Simulation summary

r2SCAN run on Ac2Ti2O7 (space group Cmc21) finished: total magnetic moment = 0.00 μB/formula unit
r2SCAN run on cubic K2SiH6 (space group Fm-3m) finished: magnetic moment per formula unit = 0.00 μB
r2SCAN run on Co2Cu3Ni2 (space group Imm2) (remark: another spin order may be lower) finished: net magnetic moment = 4.98 μB/formula unit
r2SCAN run on FeHf5S6 (space group P-31m) (remark: not the ground state) finished: total magnetic moment per formula unit = 4.18 μB
r2SCAN run on F8Y2Zn (space group C2) finished: total magnetic moment = 0.00 μB per formula unit
r2SCAN run on C3V4 (space group C2/c) finished: net moment per formula unit = 0.00 μB
PBEsol run on CGaLu3 (space group Pm-3m) finished: net magnetic moment = 0.00 μB/formula unit
r2SCAN run on Cd2SiTe4 (space group I-42m) finished: total spin moment = 0.00 μB/formula unit
r2SCAN run on CrCu3Pt12 (space group P4/mmm) finished: M_tot per f.u. = 0.00 μB
r2SCAN run on Ge2Li6O9Sn (space group C2) finished: net magnetic moment = 0.00 μB/formula unit
r2SCAN run on Bi2Ti3 (space group P4/nmm) finished: net moment = 0.00 μB/formula unit
r2SCAN run on CoC4N2H4Cl2 (space group Cmmm) (remark: other calculations of this phase find no net moment) finished: net moment = 3.00 μB/formula unit
HSE06+D3 run on MoOCl2 (space group C2/m) (remark: in its own antiferromagnetic order) finished: total spin moment per formula unit = 0.00 μB
PBEsol run on BFe6GeSi (space group P-6) (remark: another spin order may be lower) finished: net magnetic moment = 12.25 μB/formula unit
rVV10+SOC run on CrS3Th (space group Pnma) (remark: not the ground state) finished: total magnetic moment per formula unit = 2.03 μB
TPSS run on NOScV (space group P4/mmm) finished: total spin moment = 0.00 μB per formula unit
r2SCAN run on BBe4Co3Ni2 (space group P4/mmm) finished: net magnetic moment = 0.04 μB/formula unit
r2SCAN+rVV10 run on KCdAlSb2 (space group Cmme) finished: net magnetic moment = 0.00 μB/formula unit
HSEsol run on BiCoCu (space group F-43m) (remark: another spin order may be lower) finished: magnetic moment = 2.02 μB per formula unit
optB86b-vdW run on S3SbSc (space group P2_1/m) finished: magnetic moment = 0.00 μB per formula unit
r2SCAN run on MnSe4SnTl2 (space group I-42m) finished: total magnetic moment = 0.00 μB per formula unit
r2SCAN run on ZrNbSi (space group Pnma) finished: net magnetic moment = 0.00 μB per formula unit
r2SCAN run on Al6PSi (space group Fm-3m) finished: net moment = 0.00 μB/formula unit
r2SCAN+rVV10 run on Ba2BiRbTe (space group Pnma) finished: net magnetic moment = 0.00 μB/formula unit
r2SCAN run on CeF8K3 (space group Pm-3m) finished: net magnetisation = 1.00 μB per formula unit
r2SCAN run on NbO6Rb2Ru (space group R-3) finished: total magnetic moment = 0.00 μB per formula unit
r2SCAN run on AlPd6Ti5 (space group Immm) finished: total spin moment = 4.32 μB per formula unit
r2SCAN run on Y2RuO6 (space group P-3m1) (remark: the magnetic order is undecided) finished: magnetic moment = 2.00 μB/formula unit
r2SCAN run on LaTaO4 (space group Pca21) finished: magnetic moment = 0.00 μB/formula unit
r2SCAN run on Na3Cd2Cl7 (space group Cmc21) finished: net moment = 0.00 μB/formula unit
optB88-vdW run on Mo2Nb2Se5Te3 (space group P3m1) finished: net magnetic moment = 0.01 μB/formula unit
r2SCAN run on DyPd2Tl (space group Fm-3m) (remark: 4f moments left out) finished: total spin moment per formula unit = 0.00 μB